DFT results

Hf3TaNi4InSn3 in P-4m2 by r²SCAN -> total spin moment 0.00 μB/formula unit
Fe3 N1 Re1 in Pm-3m by LDA (remark: another spin order may be lower) -> total spin moment 3.22 μB/formula unit
BaMo2Te4 in P-1 by r²SCAN -> total spin moment 0.00 μB/formula unit
Co1 Ge1 Li2 S4 in Pc by r²SCAN -> total spin moment 0.00 μB/formula unit